First-principles data

Within AM05, Ba2AgAuO4 [C2/m] is found to have a unit cell volume of 283.0 Å³ and a number of formula units Z of 2.
Pd3Au3Cu3In2Sn [P-1] was studied in PET-MAD-S 1.6 (machine-learned potential), where its unit cell volume equals 193.7 Å³ and its number of atoms in the cell equals 12.
Within r2SCAN, TiRu3 [Pm-3m] is found to have a unit cell volume (4 atoms) of 55.97 Å³.
Within r2SCAN+rVV10, WMoSe2S2 [Pm] is found to have a unit cell volume of 115.7 Å³ and a number of formula units Z of 1.
Within r2SCAN, TaNb3Ru6 [Amm2] is found to have a unit cell volume of 313.1 Å³ and a number of atoms in the cell of 20.
Within r2SCAN, ScAg2In [Fm-3m] is found to have a unit cell volume of 306.0 Å³ and a number of atoms in the cell of 16.
LaGaOSeS [P21/m] was studied in r2SCAN+D3(BJ)-ATM, where its unit cell volume equals 385.3 Å³, its number of formula units Z equals 4 and its volume per atom equals 19.26 Å³.
Sc2Rh4ZnGa [P4/mmm] was studied in BEEF-vdW, where its unit cell volume equals 122.8 Å³ and its number of atoms in the cell equals 8.
Within r2SCAN, Sc2Mn5 [C2] is found to have a unit cell volume (42 atoms) of 707.7 Å³.
Within r2SCAN, KCu2H3P2O8F2 [C2/m] is found to have a unit cell volume (Z = 2) of 397.4 Å³.
Within PET-OMat-S+D3(BJ) (machine-learned potential), 2H-tungsten diselenide [P63/mmc] is found to have a unit cell volume of 120.0 Å³, a number of formula units Z of 2 and a volume per atom of 20.00 Å³.
Within EAM (force field), CoPt4Fe3 [I4/mmm] (remark: not the ground state) is found to have a unit cell volume of 205.5 Å³, a number of formula units Z of 2 and a volume per atom of 12.84 Å³.
Within PBEsol, CuAgTlAlS4 [I-4] is found to have a unit cell volume (16 atoms) of 339.2 Å³.
scrutinyite-type tin dioxide was studied in r2SCAN, where its unit cell volume (12 atoms) equals 143.1 Å³.
Within PBE+D3(BJ), Pd3Ga2AlI2 [I-4m2] is found to have a unit cell volume of 325.4 Å³, a number of atoms in the cell of 16 and a volume per atom of 20.34 Å³.
Within PBEsol, Au2InZn3 [P-4m2] is found to have a unit cell volume (6 atoms) of 115.1 Å³ and a volume per atom of 19.18 Å³.